Simulation summary

trigonal AlBiGaP (P3m1) by PET-OMat-S (machine-learned potential) -> average volume per atom 26.6 Å^3/atom
monoclinic Co2Ga7Zn3 (C2/c) by r²SCAN -> average volume per atom 15.9 Å^3/atom
orthorhombic Cu2NaO12Ta4 (Immm) by r²SCAN -> average volume per atom 11.5 Å^3/atom
monoclinic Cu6HfITaTe7 (Cm) by r2SCAN+rVV10 -> average volume per atom 26.3 Å^3/atom
tetragonal Al2Mg2NiPd3 (I4mm) by HSE06 -> average volume per atom 14.6 Å^3/atom
rhombohedral Sr4Te3 (R-3m), external pressure of 1.5 GPa by PET-OMat-S+D3(BJ) (machine-learned potential) -> average volume per atom 37.7 Å^3/atom
tetragonal FeGaMn (I4mm) by r²SCAN (remark: doubtful) -> average volume per atom 13.3 Å^3/atom
V4Ru5Cu (P4/mmm) by r²SCAN -> average volume per atom 13.2 Å^3/atom
Ta7Ge4 (C2/m) by r²SCAN -> average volume per atom 16.7 Å^3/atom
monoclinic CaH4N2 (P21/c) by r²SCAN -> average volume per atom 9.6 Å^3/atom
tetragonal GaTeZr (P4/nmm) by r²SCAN -> average volume per atom 22.0 Å^3/atom
hexagonal CaLaP2Pd2 (P63/mmc) by r²SCAN -> average volume per atom 20.4 Å^3/atom